Calculated properties

r2SCAN+rVV10 gives ordered Hg0.8Cd0.2Se [I-4m2, No. 119] a Hg 5d PDOS at E_F (states/eV/Hg atom) of 0.001, a Cd 4d PDOS at E_F (states/eV/Cd atom) of 0.00 and a Se 4p PDOS at E_F (states/eV/Se atom) of 0.008.